Computed values

Task: estimate the r²SCAN result for Th2O2S (I4/mmm).
Answer: volume of the conventional unit cell (10 atoms) 185.2 Å³ and volume per atom 18.52 Å³

Q: What does r²SCAN give for Mg2Au3Ga (P-3m1)?
A: The unit cell volume (Z = 2) is 206.0 Å³.